First-principles data

PET-OMAD-S (machine-learned potential) run on Cu3 Nb1 S2 Te2 (Cmm2, No. 35) finished: softest optical mode frequency at q = 0 (negative if unstable) = 67.33 1/cm, direction-averaged CLTE at 300 K = 10.47 ppm/°C, thermodynamic Grüneisen parameter γ_th at 300 K = 0.704, heat capacity C_p at 300 K = 186.64 J/(mol K), S_298.15 = 276.24 J/(mol K)
PBEsol run on As1 Ga4 P2 Sb1 (P-4m2, No. 115) finished: softest optical mode frequency at q = 0 (negative if unstable) = 55.79 1/cm, direction-averaged CLTE at 300 K = 5.976 ppm/°C, thermodynamic Grüneisen parameter γ_th at 300 K = 0.753, heat capacity C_p at 300 K = 183.12 J/(mol K), S_298.15 = 249.92 J/(mol K)
PET-OMAD-S (machine-learned potential) run on CrVO4-type gallium phosphate (GaPO4) finished: softest optical mode frequency at q = 0 (negative if unstable) = 110.5 1/cm, direction-averaged CLTE at 300 K = 9.634 ppm/°C, thermodynamic Grüneisen parameter γ_th at 300 K = 1.126, heat capacity C_p at 300 K = 99.18 J/(mol K), S_298.15 = 88.14 J/(mol K); vs measured: GaPO4 (alpha-quartz type, P3121): heat capacity 92.4 J/(mol K) (single crystal, 298 K); GaPO4 (high cristobalite, cubic, F-43m): linear thermal expansion coefficient 7.17 10⁻⁶/K (above transition at 605 C, high-temperature XRD); GaPO4 (trigonal, P3121): standard entropy 104 J/(mol K)
PET-OMAD-S (machine-learned potential) run on Ag2 Mg1 S4 Sn1 (I-4, No. 82) finished: softest optical mode frequency at q = 0 (negative if unstable) = 38.65 1/cm, direction-averaged CLTE at 300 K = 5.392 ppm/°C, thermodynamic Grüneisen parameter γ_th at 300 K = 0.565, heat capacity C_p at 300 K = 183.36 J/(mol K), S_298.15 = 280.80 J/(mol K)
r2SCAN run on ordered Ca0.25Sr0.75S (P4/mmm, No. 123) finished: softest optical mode frequency at q = 0 (negative if unstable) = 64.70 1/cm, direction-averaged CLTE at 300 K = 13.32 ppm/°C, linear thermal expansivity normal to the c-axis at 300 K = 13.86 ppm/°C, CTE ∥ c at 300 K = 12.25 ppm/°C, thermodynamic Grüneisen parameter γ_th at 300 K = 1.474, heat capacity C_p at 300 K = 47.82 J/(mol K)
PET-OMAD-S (machine-learned potential) run on chalcopyrite-type CuPN2 finished: softest optical mode frequency at q = 0 (negative if unstable) = 111.5 1/cm, direction-averaged CLTE at 300 K = 7.069 ppm/°C, thermodynamic Grüneisen parameter γ_th at 300 K = 1.603, heat capacity C_p at 300 K = 66.16 J/(mol K), S_298.15 = 65.40 J/(mol K)
PET-OMAD-S (machine-learned potential) run on HfB (Cmcm) finished: softest optical mode frequency at q = 0 (negative if unstable) = 148.0 1/cm, direction-averaged CLTE at 300 K = 4.979 ppm/°C, thermodynamic Grüneisen parameter γ_th at 300 K = 1.004, heat capacity C_p at 300 K = 39.80 J/(mol K), S_298.15 = 45.32 J/(mol K)
r2SCAN run on ordered NbW0.5Mo0.5 (F-43m, No. 216) finished: softest optical mode frequency at q = 0 (negative if unstable) = 178.8 1/cm, direction-averaged CLTE at 300 K = 5.642 ppm/°C, thermodynamic Grüneisen parameter γ_th at 300 K = 1.689, heat capacity C_p at 300 K = 47.96 J/(mol K), S_298.15 = 61.30 J/(mol K)